DFT results

Q: What does PBE give for KCuTe (space group I4/mmm)?
A: The total magnetic moment per formula unit is 0.00 μB.